{"compound": "Mg₂Ga₂SeS₄", "space_group": "P-3m1", "system": "Mg antisite on the Ga site, defect formation energy minimized over growth conditions", "method": "r2SCAN+rVV10 with HSE06 band edges", "defect formation enthalpy with the Fermi energy at midgap [eV]": -0.15}